First-principles data

Task: estimate the r2SCAN meta-GGA result for trigonal Al₂SrC₂ (space group P3̄m1) (at 300 K).
Answer: median MFP of heat-carrying phonons 72 nm, median velocity of the phonons responsible for heat conduction 4.4 km s⁻¹ and median lifetime of the phonons responsible for heat conduction 19 ps

Task: estimate the evGW0@r2SCAN result for tetragonal Ga₂MgSiN₄ (space group I4̄2m) (at 9 GPa).
Answer: calculated E_g (direct) 5.317 eV

Task: estimate the r2SCAN+rVV10 result for trigonal NpAgTlCl₆ (space group P3̄1c).
Answer: in-plane (ab) electron effective mass 32 m_0 and effective electron mass in the c direction 28 m_0

Q: What does r2SCAN+U give for monoclinic V₆KO₁₁ (space group P2₁)?
A: The hole effective mass at 14 degrees from the direction perpendicular to the bc plane is 3.0 m_0, the hole effective mass at 14 degrees from the crystallographic c direction is 4.1 m_0 and the effective mass of holes in the b direction is 14 m_0.

Task: estimate the r2SCAN meta-GGA result for orthorhombic Al₉Ag₂Ba₃ (space group Immm).
Answer: closest Ag–Al contact distance 2.72 Å, shortest Al–Al bond length 2.76 Å and closest Ba–Al contact distance 3.36 Å

Q: What does r2SCAN meta-GGA give for monoclinic Cr₄BaS₇ (space group P2₁/c)?
A: The theoretical density is 4.10 g/cc, the energy above the convex hull of competing phases is 8 meV/atom and the cohesive energy of the solid is 4.36 eV/atom.

Task: estimate the r2SCAN meta-GGA result for monoclinic YBS₃ (space group P2₁/c).
Answer: root-mean-square displacement of Y along one axis at 0 K 0.042 Å, root-mean-square displacement of B along one axis at 0 K 0.060 Å and root-mean-square displacement of S along one axis at 0 K 0.052 Å

Task: estimate the r2SCAN meta-GGA result for tetragonal InAgBaGe₂ (space group I4̄m2).
Answer: unscreened intraband plasma energy 2.95 eV, minimum unscreened plasma energy over polarizations 2.89 eV, first (lowest) plasmon energy 11.75 eV, α_s (opaque sample) 47 %, luminous transmittance of a 10 nm thick film 24 % and hyperbolic bandwidth 0.00 eV

Q: What does r2SCAN meta-GGA give for the (110) surface of orthorhombic InMg₂SbN₄ (space group Pmn2₁) (InN termination above MgN, from the bulk band edges)?
A: The surface IP is 5.19 eV.

Task: estimate the r2SCAN meta-GGA result for tetragonal Rh₂FeV (space group P4/mmm).
Answer: C_abs/V of a small sphere in water (400–700 nm) 7.2 μm²/μm³ and C_abs/V of a small sphere in water (700–1350 nm) 2.9 μm²/μm³

Task: estimate the r2SCAN meta-GGA result for tetragonal FeW₂Ta₃ (space group P4/mmm).
Answer: magnetic moment per atom 0.00 Bohr magnetons per atom

Q: What does r2SCAN meta-GGA give for monoclinic Rb₃OsO₆H₂ (space group P2₁/m)?
A: The 1s orbital population per H atom (occupied states) is 0.3 and the occupied H 1s band centre relative to the VBM is -6.23 eV.

Task: estimate the r2SCAN meta-GGA result for orthorhombic Ga₉Ru₂Y₃ (space group Immm).
Answer: average net Bader charge per Y atom 1.61 e, average net Bader charge per Ru atom -0.87 e and average net Bader charge per Ga atom -0.34 e

Task: estimate the optB88-vdW result for tetragonal AlIr₂TiY (space group I4̄m2).
Answer: minimum optical phonon frequency ω_min at the Γ point (imaginary modes negative) 103.8 cm-1

Task: estimate the r2SCAN+rVV10 result for the ruthenium aluminide (110)/alumina (100) (β-gallia structure) interface (remark: this method failed a lab check: a work of adhesion's change between two substrates).
Answer: work of separation W_sep 0.640 J/m2, metal–substrate work of adhesion W_a (not exceeding 2σ_metal) 0.636 J/m2 and contact angle θ 140 degrees

Q: What does HSE06+SOC give for electron carriers in monoclinic Nb₂Ca₂O₇ (space group C2/m)?
A: The thermopower S with 1e+18 carriers/cm³ at 600 K is -781 μV/K, the thermopower S with 1e+19 carriers/cm³ at 600 K is -583 μV/K, the thermopower S with 1e+20 carriers/cm³ at 600 K is -384 μV/K and the thermopower S with 1e+21 carriers/cm³ at 600 K is -183 μV/K.